{"formula": "Ba₂Sr₃Nb₄O₁₅", "sg": "P3m1", "xc": "HSE06", "cell volume (Z = 1) [Å³]": 328.2}
{"formula": "LuPtBi", "sg": "P4/nmm", "xc": "PBEsol", "cell volume (6 atoms) [Å³]": 151.0}
{"formula": "Hf2Ti2NbC5", "sg": "Imm2", "xc": "PBEsol", "cell volume [Å³]": 221.8, "number of atoms in the cell": 20}
{"formula": "Tl₃Al", "sg": "P-6m2", "xc": "PBE", "cell volume (4 atoms) [Å³]": 112.3}
{"formula": "Mn₂AlB₂", "sg": "P4/mbm", "xc": "r2SCAN", "cell volume (Z = 2) [Å³]": 87.70}
{"formula": "Hf₂CrZn", "sg": "P4/mmm", "xc": "r2SCAN", "cell volume (4 atoms) [Å³]": 68.81}
{"formula": "CaNbBi₂O₈", "sg": "Cmmm", "xc": "PBEsol", "cell volume (Z = 2) [Å³]": 331.6}
{"formula": "C₅H₈O₄", "sg": "C2/c", "xc": "r2SCAN+rVV10", "cell volume (Z = 4) [Å³]": 547.4}